First-principles data

Re₃Sc₂Si₄ [P4₁2₁2]
functional: r2SCAN
formation energy per atom: -0.7 eV atom⁻¹